First-principles data

Calculations on a (2 0 1̄)-oriented MgN₃O₉ surface [Cc, monoclinic] (outermost layer Mg, subsurface O and, on the other side, outermost layer O, subsurface O and N) with DFT (r2SCAN) yield a surface energy averaged over both terminations of 0.065 J/m² and a mean surface stress (f_xx + f_yy)/2 (tension positive) of 0.1 N/m.